Computed values

orthorhombic RbAuUSeS2 (Cmcm) / r²SCAN+rVV10 / field gradient Vzz (S) 9.55 ×10²¹ V/m² / field gradient's asymmetry (S) 0.02 / quadrupole coupling size (S) 16.0 MHz / highest NQR line (S) 8.01 MHz
orthorhombic TiCuGe (Pnma) / DFT-r2SCAN / field gradient Vzz (Ti) -1.84 ×10²¹ V/m² / field gradient's asymmetry (Ti) 0.52 / quadrupole coupling size (Ti) 11.0 MHz / highest NQR line (Ti) 2.29 MHz / field gradient Vzz (Cu) 0.85 ×10²¹ V/m² / field gradient's asymmetry (Cu) 0.77